Formula, Symmetry, Method, Remark, Result
Al3Si4Sb3, P21, r2SCAN+rVV10, -, total spin moment per formula unit 0.00 μB
VBaSe4, P21/c, r²SCAN, -, total magnetic moment per formula unit 0.00 μB
SrCdSb2, Pnma, r²SCAN, -, total magnetic moment 0.00 μB/formula unit
MnNiRb2Br6, Fm-3m, r2SCAN+U+rVV10, -, net moment 3.0 μB/formula unit
pyrochlore lanthanum dititanate, Fd-3m, r²SCAN, -, magnetic moment 0.00 μB/formula unit
MoRb2F6, I4/mmm, r2SCAN+U, the magnetic order is undecided, net moment per formula unit 2.00 μB
AgKIBr6, P1, r2SCAN+rVV10, -, net magnetic moment 0.00 μB per formula unit
ABBF, R3, r2SCAN+rVV10, -, net magnetic moment 0.00 μB per formula unit
MgCu2SiTe4, I-42m, r2SCAN+rVV10, -, magnetic moment per formula unit 0.00 μB
Sn7Ni2Ce3, Cmmm, r²SCAN, the magnetic order is undecided, magnetic moment per formula unit 0.79 μB
Ta2ZnN4, I-42d, r²SCAN, -, magnetic moment 0.00 μB/formula unit
TiNbIr2, I4/mmm, r²SCAN, the magnetic order is undecided, total magnetic moment 0.00 μB per formula unit
BaPdS2, Cmcm, r2SCANh, -, total spin moment per formula unit 0.00 μB
Be3Cu2Ni, P-3m1, r²SCAN, -, magnetic moment per formula unit 0.00 μB
MgLa2Te4, Fd-3m, r²SCAN, -, total magnetic moment 0.00 μB/formula unit
CaSnSe2, P4/mmm, r2SCAN+rVV10, -, total magnetic moment per formula unit 0.00 μB